Fm-3m KCl(100) on F-43m GaSb(110), fit 2 / r²SCAN+rVV10 with HSE06 band edges / VBO (KCl − GaSb) -2.86 eV / CBO (KCl − GaSb) 3.12 eV
P6/mmm Li3N(10-10) on F-43m ZnS(110) / r²SCAN+rVV10 with HSE06 band edges / VBO (Li3N − ZnS) 2.43 eV / CBO (Li3N − ZnS) 1.03 eV
AlGaAs2(112) [P-4m2] [zincblende (110)]/CuGaSe2(110) [I-42d], lattice match 2 / hybrid DFT (HSE06) (remark: not checked against measurements) / VBO (AlGaAs2 − CuGaSe2) 0.11 eV / CBO (AlGaAs2 − CuGaSe2) 0.51 eV
BaHCl(001) [P4/nmm]/In2O3(100) [Ia-3] / r²SCAN+rVV10 with HSE06 band edges / VBO (BaHCl − In2O3) 1.33 eV / CBO (BaHCl − In2O3) 3.16 eV
I-42d SiO2(001) on P-4m2 Ga2AsP(001) [zincblende (100)] / r²SCAN+rVV10 with HSE06 band edges / VBO (SiO2 − Ga2AsP) -4.63 eV / CBO (SiO2 − Ga2AsP) 1.43 eV
NaCl(100) [Fm-3m]/As2Te3(001) [C2/m], lattice match 2 / r²SCAN+rVV10 with HSE06 band edges / VBO (NaCl − As2Te3) -2.80 eV / CBO (NaCl − As2Te3) 3.22 eV
LaAlO3(10-14) [R-3c]/Sb2S3(100) [Pnma] / r²SCAN+rVV10 with HSE06 band edges / VBO (LaAlO3 − Sb2S3) -1.95 eV / CBO (LaAlO3 − Sb2S3) 1.51 eV
InS(010) [Pnnm]/Mg4Nb2O9(0001) [P-3c1] / r²SCAN+rVV10 with HSE06 band edges / VBO (InS − Mg4Nb2O9) -0.204 eV / CBO (InS − Mg4Nb2O9) -3.56 eV
InSe(0001) [R3m]/ZnSe(111)A [F-43m] / r²SCAN+rVV10 with HSE06 band edges / VBO (InSe − ZnSe) -0.65 eV / CBO (InSe − ZnSe) -1.86 eV
SrZnO2(001) [Pnma]/FeP2(001) [Pnnm] / r²SCAN+rVV10 with HSE06 band edges / VBO (SrZnO2 − FeP2) -1.91 eV / CBO (SrZnO2 − FeP2) 0.330 eV
P4/nmm CaHBr(001) on Fm-3m ScN(100) / r²SCAN+rVV10 with HSE06 band edges / VBO (CaHBr − ScN) -3.21 eV / CBO (CaHBr − ScN) 1.02 eV
LaOBr(001) [P4/nmm]/AgAlO2(10-10) [P6_3/mmc] / r²SCAN+rVV10 with HSE06 band edges / VBO (LaOBr − AgAlO2) -1.26 eV / CBO (LaOBr − AgAlO2) 0.884 eV